We ran PET-MAD-S 1.6+D3(BJ) (machine-learned potential) on orthorhombic MoSe8W3 (Imm2) and found that its volume of the conventional unit cell is 499.6 Å³ and its number of formula units Z is 2.

When AlB2-type TaB2 (P6/mmm) is calculated with PBE, the unit cell volume (3 atoms) is 27.41 Å³ and the volume per atom is 9.137 Å³.

We ran PBEsol on MgIn2 (Cm) and found that its unit cell volume is 287.5 Å³ and its number of atoms in the cell is 12.

When orthorhombic LuN3Sc2 (Immm) is calculated with MACE-MPA-0 (machine-learned potential), the volume of the conventional unit cell is 146.2 Å³, the number of formula units Z is 2 and the volume per atom is 12.18 Å³.

We ran r2SCAN on La2C2S (C2/m) and found that its unit cell volume is 205.4 Å³ and its number of formula units Z is 2.

When monoclinic O2SnZn (C2/m) is calculated with MACE-MPA-0 (machine-learned potential), the unit cell volume (Z = 4) is 224.8 Å³.

When trigonal S2W (P-3m1) is calculated with GFN1-xTB (tight binding), the volume of the unit cell is 48.86 Å³, the number of atoms in the cell is 3 and the volume per atom is 16.29 Å³.

When K2Sc2P2O (I4/mmm) is calculated with r2SCAN, the unit cell volume (14 atoms) is 306.9 Å³ and the volume per atom is 21.92 Å³.

When 1T-PdSe2 is calculated with r2SCAN+D3(BJ), the conventional cell volume is 59.16 Å³ and the number of formula units Z is 1.

We ran PBEsol on tetragonal Al5Cu (I4/mcm) and found that its volume of the conventional unit cell (24 atoms) is 386.9 Å³ and its volume per atom is 16.12 Å³.

We ran r2SCAN on triclinic O7Sn3Zn (P-1) and found that its cell volume is 262.0 Å³ and its number of formula units Z is 2.

We ran r2SCAN on tetragonal AlH5K2 (P4/mmm) and found that its conventional cell volume (8 atoms) is 122.8 Å³ and its volume per atom is 15.34 Å³.